| compound | space group | method | result |
|---|---|---|---|
| PdSe5 | C2/m | GGA-PBEsol | unit cell volume (12 atoms) 256.4 Å³ |
| cubic perovskite F3KZn | - | AM05 | cell volume 68.03 Å³; number of atoms in the cell 5 |
| NaCaHgSb | F-43m | PBEsol+D3 | conventional cell volume (16 atoms) 410.0 Å³; volume per atom 25.63 Å³ |
| Ba2ZrTiO6 | Amm2 | GGA-PBEsol | cell volume V 278.5 Å³; number of formula units Z 2 |
| S15SeSrZn15 | Pmn21 | r2SCANh | volume of the unit cell 1313 Å³; number of formula units Z 2 |
| Ag2CsF5 | I41md | r2SCAN+rVV10 | conventional cell volume (32 atoms) 597.4 Å³ |
| MoV3 | Fm-3m | GGA-PBEsol | volume of the unit cell (16 atoms) 215.8 Å³ |
| Bi3Sb | Pmc21 | r²SCAN | conventional cell volume (8 atoms) 286.7 Å³; volume per atom 35.84 Å³ |
| BaAlGeH | P3m1 | GGA-PBEsol | volume of the conventional unit cell (Z = 1) 82.57 Å³; volume per atom 20.64 Å³ |
| AlIn2Zr3 | P4/mmm | PET-OMAD-S (machine-learned potential) | unit cell volume 122.2 Å³; number of atoms in the cell 6; volume per atom 20.36 Å³ |
| orthorhombic BCr | - | r²SCAN | unit-cell volume (Z = 4) 65.81 Å³ |
| CsF6GaHg | P312 | PET-OMat-S+D3(BJ) (machine-learned potential) | unit cell volume (Z = 1) 182.0 Å³ |